Calculated properties

Formula & Symmetry & Method & Result \\
\hline
HgMg$_3$S$_3$Se & Cm & r²SCAN & conventional cell volume 389.5 Å³; number of formula units Z 2 \\
Li2WF6 & P312 & GGA-PBEsol & cell volume 99.79 Å³; number of atoms in the cell 9 \\
B$_2$Be$_2$CaO$_6$ & P-1 & r²SCAN+rVV10 & cell volume 103.2 Å³; number of formula units Z 1 \\
Ni8O7 & P21/m & r²SCAN & volume of the conventional unit cell 276.3 Å³; number of atoms in the cell 30 \\
pyrophanite (MnO$_3$Ti) & R-3 & r²SCAN & unit cell volume (hexagonal axes, 30 atoms) 322.2 Å³; volume per atom 10.74 Å³ \\
CoCuLa$_2$Sb$_4$ & P-4m2 & GGA-PBEsol & unit cell volume 190.2 Å³; number of atoms in the cell 8; volume per atom 23.78 Å³ \\
NaZnHBr2 & Pmmm & MACE-MPA-0 (machine-learned potential) & conventional cell volume (5 atoms) 101.7 Å³; volume per atom 20.34 Å³ \\
HgRb$_2$Se$_2$ & C2/m & r²SCAN & cell volume 396.1 Å³; number of atoms in the cell 10; volume per atom 39.61 Å³ \\
CSnYZr & P-3m1 & PET-OMat-S (machine-learned potential) & unit cell volume (Z = 2) 161.5 Å³; volume per atom 20.19 Å³ \\
zincblende BP & - & r²SCANh & unit cell volume 92.57 Å³; number of formula units Z 4 \\
CoGeO$_3$ & Fdd2 & r²SCAN+U & unit cell volume 841.6 Å³; number of atoms in the cell 80; volume per atom 10.52 Å³ \\
GeO$_8$Si$_2$Sn & Cmmm & MACE-MPA-0 (machine-learned potential) & conventional cell volume 228.9 Å³; number of formula units Z 2 \\